## B5C2N5 [P3m1]
DFT-r2SCAN results
formation energy: -1.01 eV per atom

## GaSc3N4 [P4/mmm]
DFT (LDA) results
theoretical gap between filled and empty levels: 0.159 eV